| compound | functional | conduction band lineup (second layer measured from the first layer) [eV] | valence band lineup (first layer measured from the second layer) [eV] | calculated band gap of the first layer [eV] | calculated band gap of the second layer [eV] |
|---|---|---|---|---|---|
| CdSe1−xTex (x = 0.6875)/CdxMg1−xTe (x = 0.4375) interface, coherently strained to (001)-oriented Cd0.4375Mg0.5625Te | HSE06 + SOC | 0.827 | 0.265 | 1.086 | 2.177 |